Cr2Rh (Fd-3m) was studied in HISS, where its unit cell volume (24 atoms) equals 283.0 Å³.

Within DFT (PBEsol), trigonal HgMg3S3Se (P3m1) is found to have a unit cell volume of 193.1 Å³ and a number of formula units Z of 1.

Within r2SCAN+rVV10, chalcopyrite-type ZnSiP2 is found to have a unit cell volume (16 atoms) of 300.3 Å³ and a volume per atom of 18.77 Å³.

orthorhombic Sc2S3 (Fddd) was studied in DFT (r2SCAN), where its unit cell volume equals 1708 Å³ and its number of atoms in the cell equals 80.

L12 PdCu3 (Pm-3m) was studied in DFT (LDA), where its conventional cell volume (Z = 1) equals 46.95 Å³ and its volume per atom equals 11.74 Å³.

Within HISS, monoclinic Na2TlGaSe6 (Cm) is found to have a unit cell volume (20 atoms) of 548.8 Å³.

cubic LaFeO3 (Pm-3m) was studied in PBE+U (remark: doubtful), where its cell volume equals 61.36 Å³ and its number of formula units Z equals 1.

Within SCAN, orthorhombic KRbAg2O4 (Amm2) is found to have a unit cell volume of 315.9 Å³ and a number of atoms in the cell of 16.

Within PET-OMat-S (machine-learned potential), Sc2RuIrZn2 (Pm) is found to have a conventional cell volume (6 atoms) of 97.10 Å³ and a volume per atom of 16.18 Å³.

Within DFT (r2SCAN), orthorhombic Mg2Pd2In (Immm) is found to have a unit cell volume of 184.8 Å³ and a number of formula units Z of 2.

trigonal ordered InTe0.5S0.5 (P3m1) was studied in vdW-DF-cx, where its volume of the unit cell (4 atoms) equals 145.5 Å³.

monoclinic CsCa(N3)Cl2 (P2/m) was studied in r2SCAN+rVV10, where its unit-cell volume equals 179.6 Å³ and its number of atoms in the cell equals 7.

Within rSCAN, rocksalt InP is found to have a conventional cell volume (8 atoms) of 165.2 Å³.

Within DFT (PBEsol), hexagonal Ca3PtAl3Sn2 (P-62m) is found to have a volume of the conventional unit cell of 197.9 Å³ and a number of atoms in the cell of 9.

rhombohedral ScCuAg4 (R3m) was studied in PET-MAD-S 1.6 (machine-learned potential), where its unit-cell volume (hexagonal axes) equals 313.6 Å³ and its number of formula units Z equals 3.

ScF3 (Pm-3m) was studied in vdW-DF-cx, where its cell volume equals 65.72 Å³ and its number of atoms in the cell equals 4.

Within DFT (r2SCAN), hexagonal TiCrGe (P-62m) is found to have a volume of the conventional unit cell (Z = 3) of 135.5 Å³.

orthorhombic SrZnInSi2 (Imm2) was studied in PET-OMAD-S (machine-learned potential), where its volume of the unit cell equals 211.1 Å³, its number of atoms in the cell equals 10 and its volume per atom equals 21.11 Å³.

Ti3WCu2 (P4/mmm) was studied in DFT (r2SCAN), where its volume of the unit cell equals 89.72 Å³ and its number of atoms in the cell equals 6.

tetragonal LaPtGe (I41md) was studied in DFT (r2SCAN), where its unit-cell volume (Z = 4) equals 276.7 Å³.

Within PET-OMat-S (machine-learned potential), orthorhombic Fe4Co3Pt (Cmmm) is found to have a volume of the unit cell (Z = 2) of 194.6 Å³ and a volume per atom of 12.16 Å³.

Within DFT (PBEsol), orthorhombic Rb2TiF5 (Immm) is found to have a cell volume V (16 atoms) of 295.3 Å³.

triclinic PtTeCl2 (P-1) was studied in vdW-DF2, where its volume of the unit cell (Z = 2) equals 220.7 Å³.

1T-LiTiSe2 was studied in revTPSS, where its unit cell volume (4 atoms) equals 72.07 Å³.